| crystal | space group | system | theory | result |
|---|---|---|---|---|
| Na2AsS2 | C2/m, monoclinic | - | DFT (r2SCAN) | density of states at the Fermi level 0.054 per eV per atom |
| NdZnAsO | P4/nmm | at 300 K | DFT (r2SCAN) | κph 6.1 W m⁻¹ K⁻¹; isotopically pure κph 6.2 W m⁻¹ K⁻¹; lattice thermal conductivity κL for 100 nm grains 4.3 W m⁻¹ K⁻¹; lattice thermal diffusivity αL 3.0 mm²/s; volumetric heat capacity at constant volume 2.03 MJ/(m³ K); anharmonic phonon linewidth as a percentage of phonon frequency (weighted by heat capacity) 1.9 |